Li2Cu2TeO6 (space group #12) was studied in r2SCAN shifted to the HSE06 gap, where its direct optical absorption onset E_onset at 1 μm⁻¹ equals 3.97 eV, its calculated blueshift of the absorption onset from the bandgap equals 0.05 eV, its direct optical absorption onset E_onset at 10 μm⁻¹ equals 3.99 eV, its direct optical absorption coefficient α at λ = 589 nm equals 0.00 per μm and its photovoltaic efficiency limit of a 0.5 μm film from direct optical transitions equals 0.0 %.
LaCrSeO6 (space group #163) was studied in r2SCAN+U shifted to the HSE06 gap, where its direct optical absorption onset E_onset at 1 μm⁻¹ equals 3.94 eV, its calculated blueshift of the absorption onset from the bandgap equals 0.07 eV, its direct optical absorption onset E_onset at 10 μm⁻¹ equals 4.32 eV, its direct optical absorption coefficient α at λ = 589 nm equals 0.00 per μm and its photovoltaic efficiency limit of a 0.5 μm film from direct optical transitions equals 0.1 %.
Within r2SCAN shifted to the HSE06 gap, BaSrO2 (space group #123) is found to have a direct optical absorption onset E_onset at 1 μm⁻¹ of 3.97 eV, a calculated blueshift of the absorption onset from the bandgap of 0.38 eV, a direct optical absorption onset E_onset at 10 μm⁻¹ of 4.98 eV, a direct optical absorption coefficient α at λ = 589 nm of 0.00 per μm and a photovoltaic efficiency limit of a 0.5 μm film from direct optical transitions of 0.2 %.
Within r2SCAN+rVV10 shifted to the HSE06 gap, C5H9NOS (space group #14) is found to have a direct optical absorption onset E_onset at 1 μm⁻¹ of 5.11 eV, a calculated blueshift of the absorption onset from the bandgap of 0.06 eV, a direct optical absorption onset E_onset at 10 μm⁻¹ of 5.37 eV, a direct optical absorption coefficient α at λ = 589 nm of 0.00 per μm and a photovoltaic efficiency limit of a 0.5 μm film from direct optical transitions of 0.0 %.